{"formula": "Fe3Ni8", "sg": "C2/m", "xc": "r²SCAN", "cell volume V [Å³]": 239.1, "number of atoms in the cell": 22}